Computed values

According to HSE06, the (Bi_Si + Te_Si) complex in c-Si (remark: shallow levels aren't counted) has a most positive stable net charge of 3 e and a most negative stable charge state of 0 e. According to HSE06, Mo on In's site in bixbyite In2O3 in Ia-3 (remark: shallow levels aren't counted) has a most positive stable net charge of 3 e and a most negative stable charge state of 1 e. At the HSE06 level, the (F_O + Mg_Ti) complex in rutile TiO2 (remark: sensitive to the host's soft mode; the host may rearrange around F_O–Mg_Ti(+1); shallow levels aren't counted) shows a most positive stable net charge of 1 e. According to HSE06, the (La_Hf + S_O) complex in monoclinic HfO2 (remark: the host may rearrange around La_Hf–S_O(+7); La_Hf–S_O(+7) may not be converged; a level of La_Hf–S_O may be missing; shallow levels aren't counted) has a most positive stable net charge of 7 e. According to HSE06, the (As_C + O_C) complex in C in Fd-3m, no. 227 (remark: shallow levels aren't counted) has a most positive stable net charge of 2 e.